| formula | space group | functional | remark | result |
|---|---|---|---|---|
| LuNbSe4 | P-6m2 | LDA | - | unit cell volume (Z = 1) 134.6 Å³ |
| TlBa2RbI6 | R3, No. 146 | vdW-DF2 | - | unit cell volume (hexagonal axes) 1704 Å³; number of atoms in the cell 30 |
| MgCdSSe | Pmm2, No. 25 | PBE | - | unit cell volume (4 atoms) 105.3 Å³ |
| Sr2Ni(BO3)2 | C2/m | r2SCAN+U | - | unit cell volume (Z = 2) 247.9 Å³ |
| TiCrS4 | P2/m, No. 10 | r2SCAN+rVV10 | - | unit cell volume 113.4 Å³; number of formula units Z 1 |
| CdCa4SrSe6 | C2/m, No. 12 | PET-OMat-S (machine-learned potential) | - | unit cell volume (Z = 2) 646.2 Å³ |
| LiH | Fm-3m | RPBE | - | unit cell volume (8 atoms) 67.60 Å³; volume per atom 8.450 Å³ |
| ReSSe | R3m, No. 160 | r2SCAN+rVV10 | doubtful: it relaxed to a cell whose proportions differ from the given one's by over 8% | unit cell volume (hexagonal axes, 9 atoms) 176.6 Å³; volume per atom 19.63 Å³ |
| ZrHfSi2O8 | I-4m2, No. 119 | SevenNet-0+D3(BJ) (machine-learned potential) | - | unit cell volume 263.6 Å³; number of atoms in the cell 24; volume per atom 10.98 Å³ |
| Sn3Sr2 | Immm, No. 71 | r2SCAN | - | unit cell volume (Z = 2) 328.1 Å³ |
| AlGa2Mn3 | Cmmm, No. 65 | r2SCAN | - | unit cell volume 168.6 Å³; number of atoms in the cell 12 |
| Al2GaInSb4 | R3m, No. 160 | AM05 | - | unit cell volume (hexagonal axes) 739.4 Å³; number of atoms in the cell 24 |
| Cd2Sn2As2PSb | C2 | HSE06 | - | unit cell volume 465.6 Å³; number of formula units Z 2 |
| PbCdTe2 | R3m, No. 160 | PW91 | - | unit cell volume (hexagonal axes) 506.6 Å³; number of atoms in the cell 12 |
| Ag6Se2ClF | R3, No. 146 | r2SCAN | - | unit cell volume (hexagonal axes, Z = 3) 601.8 Å³ |
| CuAg2CaF6 | P2_1/c, No. 14 | r2SCAN+U | - | unit cell volume (20 atoms) 275.2 Å³; volume per atom 13.76 Å³ |
| Pd2LaBaP2 | C2/m, No. 12 | PBEsol | - | unit cell volume (12 atoms) 263.2 Å³ |
| antiperovskite InSc3N | Pm-3m, No. 221 | r2SCAN | - | unit cell volume (Z = 1) 88.39 Å³ |
| LBO (lithium triborate) | Pna2_1, No. 33 | revPBE+D3 | - | unit cell volume (36 atoms) 323.3 Å³ |
| BiPdHf | I4mm, No. 107 | PET-MAD-S 1.6 (machine-learned potential) | - | unit cell volume (6 atoms) 131.9 Å³ |
| AuNiSb | F-43m, No. 216 | r2SCAN | - | unit cell volume (12 atoms) 219.6 Å³ |
| Sr2GaSbO6 | I4/m | PET-OMAD-S (machine-learned potential) | - | unit cell volume 244.2 Å³; number of atoms in the cell 20 |
| NaCo8Al6Sb2 | P4/mmm | r2SCAN | - | unit cell volume 238.0 Å³; number of formula units Z 1; volume per atom 14.00 Å³ |
| Ba2PdGe | Amm2 | PBEsol | - | unit cell volume (8 atoms) 247.5 Å³; volume per atom 30.94 Å³ |
| Sr4SSe3 | Cmmm, No. 65 | r2SCAN+rVV10 | - | unit cell volume (16 atoms) 475.7 Å³; volume per atom 29.73 Å³ |
| Ga4AlBN4Sb2 | Cm | r2SCAN | - | unit cell volume (24 atoms) 350.3 Å³ |
| ZnCdI3Br | P1, No. 1 | MACE-MPA-0+D3(BJ) (machine-learned potential) | - | unit cell volume (6 atoms) 229.9 Å³; volume per atom 38.32 Å³ |
| In4Ni2Mg3 | C2/m, No. 12 | r2SCAN | - | unit cell volume (18 atoms) 360.2 Å³ |
| Ru2TaTi | Fm-3m, No. 225 | PBE | - | unit cell volume 245.0 Å³; number of formula units Z 4 |
| bismuth oxysulfide | R-3, No. 148 | r2SCAN+D4 | - | unit cell volume (hexagonal axes) 885.2 Å³; number of atoms in the cell 45; volume per atom 19.67 Å³ |
| ZrThC2 | R-3m, No. 166 | r2SCAN | - | unit cell volume (hexagonal axes) 193.0 Å³; number of formula units Z 3 |
| ZrAg3KSe4 | P-43m, No. 215 | PET-OMat-S (machine-learned potential) | - | unit cell volume (Z = 1) 278.7 Å³ |